DFT results

- SnZn4Ba2Ge3 in P-4m2: r²SCAN bare conduction-electron plasma energy Ep 4.60 eV, minimum unscreened plasma energy over polarizations 1.27 eV, lowest plasmon energy 12.15 eV, opaque-surface solar absorptance α_sol 44 %, fraction of daylight transmitted by a 10-nm-thick film 20 %, width of the energy range where the principal components of Re ε differ in sign 0.43 eV
- Fe12Zr2P7 in P-6: r²SCAN bare conduction-electron plasma energy Ep 1.09 eV, lowest plasmon energy 22.55 eV, opaque-surface solar absorptance α_sol 46 %, fraction of daylight transmitted by a 10-nm-thick film 20 %, interband ε2 averaged over 800–2500 nm 31